Calculated properties

Within N12, D022 Ni$_3$V is found to have a density of states within about 0.2 eV of the Fermi energy of 0.692 states/eV per atom and an avg. Fermi velocity v$_F$ of 2.712 10⁵ m/s.
N on S's site in AgBiP2S6 [P-1] (site 2i at 0.32 0.3 0.03, in the growth that favours it most) was studied in r2SCAN+rVV10 with HSE06 band edges (remark: further charges may be stable), where its defect formation energy at the valence band maximum (q = +1) equals 3.04 eV, its defect formation energy at the valence band maximum (q = 0) equals 2.68 eV, its defect formation energy at the valence band maximum (q = -1) equals 2.85 eV, its defect formation energy at the valence band maximum (q = -2) equals 5.16 eV and its defect formation energy at the valence band maximum (q = -3) equals 7.20 eV.
Within r2SCAN+rVV10, a-Hf$_{0.47}$La$_{0.32}$Zr$_{0.21}$O$_{1.84}$ (remark: a learned potential made the glass) is found to have a dens. of 7.499 g/cc, a modulus of elasticity of 119.159 GPa, a ⟨CN_cation⟩ of 6.583, an avg. bond length of 2.250 angstrom and a formation energy E$_f$ of -3.745 eV/atom.
Within r2SCAN+rVV10, orthorhombic PtSi [No. 62] is found to have an energy of cohesion of 6.15 eV/atom.
Al$_4$GaPt [No. 141] was studied in r2SCAN, where its cell volume per atom equals 17.6 Å³ per atom.
Kurrol's salt (NaPO$_3$) [No. 14] was studied in r2SCAN, where its shortest P–O bond length equals 1.48 angstrom and its shortest Na–O bond length equals 2.26 angstrom.
AlMnCrC [No. 164] was studied in r2SCAN, where its Cr 3d orbital occupancy per atom equals 5.2, its Cr 3d-band center vs. E$_F$ (occupied states) equals -2.69 eV, its Mn 3d orbital occupancy per atom equals 5.7, its Mn 3d-band center vs. E$_F$ (occupied states) equals -2.90 eV, its Al 3p orbital occupancy per atom equals 2.3 and its Al 3p-band center vs. E$_F$ (occupied states) equals -3.97 eV.
AlSr [No. 166] was studied in HSE06, where its cell volume per atom equals 37.1 Å³ per atom.
Sc$_5$S$_2$ [No. 15] was studied in r2SCAN, where its ρλ product along the least favorable axis equals 51.2 ×10⁻¹⁶ Ω m².
Within r2SCAN, AuNiZr [No. 62] is found to have a cell volume per atom of 16.6 Å³ per atom.
Within HSE06, a P vacancy in In$_8$As$_7$P [No. 216] (remark: further charges may be stable) is found to have a charge-state transition level (0/+) referenced to the VBM of 0.53 eV and a donor ionization energy (0/+) of 0.00 eV.
Within r2SCAN, Fe$_6$YbGe$_6$ [No. 191] is found to have a L* value of 77, a CIELAB red-green coordinate a* of -1, a b* value of 4 and a C*$_{ab}$ of 5.
KBe2(BO3)F2 [R32] was studied in r2SCAN, where its average phonon frequency of the K atoms equals 112 cm⁻¹, its average phonon frequency of the Be atoms equals 711 cm⁻¹, its average phonon frequency of the B atoms equals 941 cm⁻¹, its average phonon frequency of the O atoms equals 573 cm⁻¹ and its average phonon frequency of the F atoms equals 275 cm⁻¹.
Within r2SCAN, Sc4GaSnC2 [P-6m2] is found to have a modulus of elasticity in shear of 69.0 GPa, a modulus of elasticity of 168 GPa, a Poisson's ratio ν of 0.22, a crystallographic density D$_x$ of 4.60 g/cc, a bulk modulus of 98.0 GPa and a universal anisotropy factor A$_U$ of 0.14.
Within r2SCAN+rVV10 shifted to the HSE06 gap, KRbAs$_2$S$_4$ [No. 5] is found to have a computed blueshift of the absorption onset from the bandgap of 0.10 eV, a photon energy hν at the 10 per micron onset of direct absorption of 3.27 eV, a direct optical absorption coefficient α at λ = 589 nm of 0.00 per μm and a theoretical maximum power conversion efficiency of a 0.5 μm thick solar cell from direct absorption of 7.6 %.
Within PBEsol+DMFT at 600 K with a fixed double counting, paramagnetic, Mn2FeN2 [I4/mmm] (double counting: fixed, bands: pbesol, kelvin: 600) is found to have a DMFT bandgap E$_g$ in the PM phase of 0.0 eV, a largest screened local moment along one axis from paramagnetic DMFT of 3.46 Bohr magnetons and a largest single-axis instantaneous local moment from dynamical mean-field theory of 3.69 Bohr magnetons.
Ga$_2$Y$_6$CN [No. 123] (superlattice, 1/1 stacking) was studied in LDA, where its density of states within about 0.4 eV of the Fermi energy equals 0.329 states/eV per atom.
Within CHGNet 0.3.0 (machine-learned potential), In$_3$AuBa$_2$ [No. 8] (biaxially strained by -1.5% in the (001) plane) is found to have a cell volume per atom of 32.0 Å³ per atom.
Within r2SCAN with HSE06 band edges, HfScCuSe$_4$ [No. 74] is found to have a p-type doping limit above the VBM of 0.11 eV and an n-type doping limit (E$_{CBM}$ − E$_F$) of 0.10 eV.
Within r2SCAN, the (100) surface of Be8Ge8P15N [P1] is found to have a surface formation energy of 1.10 J m⁻².
Within r2SCAN, the (10-10) WBi$_6$O$_{12}$ surface [No. 148] (terminated by Bi over BiO (out of BiO$_2$), half a plane of O, O (out of BiO$_2$) and BiO$_2$) is found to have a mean in-plane tensile surface stress of 0.5 N/m.
Ba$_2$PdAs$_2$O$_8$ [No. 12] (temperature: 600 K) was studied in r2SCAN, where its cubic anharmonic force as a percentage of the harmonic force at classical thermal displacements equals 23, its four-phonon percentage of the total scattering rate of heat-carrying phonons equals 20 and its percentage of κ$_{lat}$ carried by phonon coherences equals 22.
Within rVV10, an As-for-S substitution (next to 1 Hf and 2 Ta) in Pt$_2$Ta$_2$HfS$_{10}$ [No. 2] (1 in every 20 substituted) is found to have a density of states within about 0.4 eV of the Fermi energy of 0.317 states/eV per atom.
Eu3PbN [Pm-3m] was studied in r2SCAN+rVV10, where its μ$_{0M}$ equals 1.86 T and its spin polarization at E$_F$ equals 95 %.
Within MACE-MPA-0 (machine-learned potential), AgCaAsO4 [I-4] is found to have a shear modulus (VRH average) of 13.19 GPa, a polycrystalline Young's modulus (Hill) of 35.66 GPa, a second-order elastic constant C$_{11}$ of 53.88 GPa, a second-order elastic constant C$_{12}$ of 34.91 GPa, a second-order elastic constant C$_{13}$ of 28.43 GPa and a second-order elastic constant C$_{33}$ of 69.77 GPa.
Within r2SCAN+rVV10, GdPbLiSe$_3$ [No. 12] is found to have a Pb 6s orbital occupancy per atom of 1.9, a mean energy of the filled lead 6s states measured from the valence band edge of -7.07 eV, a Pb 6p orbital occupancy per atom of 1.5, a Gd 5d orbital occupancy per atom of 1.9, a Gd 4f orbital occupancy per atom of 7.1 and a mean energy of the filled gadolinium 4f states measured from the valence band edge of -4.61 eV.
Within PBEsol, CaIn2Te3S [C2] is found to have a cell volume per atom of 30.6 Å³ per atom.
ZnSr$_2$AsN [No. 11] (temperature: 600 K) was studied in r2SCAN, where its κ$_L$ along a in a single 100 nm grain equals 1.3 W/m·K, its b-axis κ$_{ph}$ within one 100 nm crystallite equals 2.2 W/m·K and its intragranular κ$_{lat}$ along the c axis (grain size 100 nm) equals 1.0 W/m·K.
LiCaMnF6 [C2/c] was studied in r2SCAN+U, where its effective mass of electrons at an angle of 28° to the normal of the (100) plane equals 14 mₑ and its [10−1]-direction electron mass equals 38 mₑ.
ThSrRb$_2$Se$_4$ [No. 10] was studied in r2SCAN+rVV10, where its mean energy of the filled selenium 4p states measured from the valence band edge equals -1.18 eV.
Within r2SCAN, Al$_3$Zr$_5$N [No. 193] is found to have an average Zr Bader charge of 1.14 e, an average Al Bader charge of -1.29 e and an average N Bader charge of -1.84 e.
TaCrB [Pnma] was studied in r2SCAN, where its mean ε2 over 800–2500 nm (interband only, no Drude term) equals 41.